{"compound": "Cd4BeTe5", "space_group": "R3m", "method": "DFT-PBEsol", "remark": "doubtful", "ε∞ (isotropic average)": 8.638, "orientationally averaged refractive index in the long-wavelength limit": 2.939}
{"compound": "I-4 Ni3P(100) on P42/mnm MnO2(100)", "method": "r2SCAN+rVV10", "minimum interfacial distance [angstrom]": 1.85, "interface dipole [eV]": -2.47}
{"compound": "Hf3TiSe8", "system": "neutral Se vacancy (site 2 of 4) in a sheet, 36-atom cell, from the pure elements", "method": "WC", "remark": "doubtful: it includes the strain energy of another functional's geometry", "formation energy [eV]": 2.25}
{"compound": "Co4ZnGa5", "space_group": "P4/mmm", "method": "DFT (r2SCAN)", "partial DOS of Co 3d states at EF per eV and Co atom": 0.41, "partial DOS of Zn 3d states at EF per eV and Zn atom": 0.008, "partial DOS of Ga 4s states at EF per eV and Ga atom": 0.027, "partial DOS of Ga 4p states at EF per eV and Ga atom": 0.12}
{"compound": "Ir2HfAl", "space_group": "I4/mmm", "method": "PBEsol with spin–orbit coupling", "critical temperature for superconductivity with Coulomb parameter μ* = 0.10 [K]": 0.00, "critical temperature for superconductivity with Coulomb parameter μ* = 0.16 [K]": 0.00}
{"compound": "ZrOTe", "space_group": "P4/nmm", "method": "hybrid DFT (HSE06)", "theoretical electronic band gap [eV]": 1.29}
{"compound": "Tl2Ti(BO3)2", "space_group": "R-3m", "method": "r2SCAN+rVV10", "electron effective mass m* [m0]": 1.80}
{"compound": "K2TlNbBr8", "space_group": "P-1", "method": "r2SCAN+rVV10", "Vzz(K) [×10²¹ V/m²]": 1.73, "ηQ(K)": 0.62, "K NQCC (absolute value) [MHz]": 2.52, "highest K NQR frequency [MHz]": 1.34, "Vzz(Tl) [×10²¹ V/m²]": -25.0, "ηQ(Tl)": 0.36}
{"compound": "ZrHfNbN3", "space_group": "P3m1", "system": "-1.5% biaxial strain in the (0001) plane", "method": "hybrid DFT (HSE06)", "theoretical electronic band gap [eV]": 0.00}
{"compound": "Mg3ZnC4N8", "space_group": "C2", "method": "DFT (r2SCAN)", "electron effective mass m* [m0]": 0.74}
{"compound": "MnGeO3", "space_group": "C2/c", "method": "DFT (r2SCAN)", "remark": "not the ground state", "magnetic moment [μ_B/atom]": 1.00}
{"compound": "ZrTa2Rh9", "space_group": "P-3m1", "system": "+2% uniaxial strain along [11-20]", "method": "DFT (LDA)", "DOS near EF (about ±0.4 eV) [states/eV per atom]": 0.728}
{"compound": "LiYPdPb", "space_group": "F-43m", "method": "GW (G₀W₀@r2SCAN)", "theoretical minimum direct energy gap [eV]": 0.966}
{"compound": "CaZn3O4", "space_group": "R-3m", "method": "DFT (r2SCAN)", "volume [Å^3/atom]": 10.7}
{"compound": "AgBiIn4S8", "space_group": "R3m", "system": "at T = 300 K", "method": "DFT (r2SCAN)", "phonon frequency below which 50% of the heat is carried [cm⁻¹]": 25, "phonon frequency below which 90% of the heat is carried [cm⁻¹]": 98}
{"compound": "TlNpTaO6", "space_group": "Imma", "method": "DFT (r2SCAN)", "electron effective mass m* [m0]": 3.70}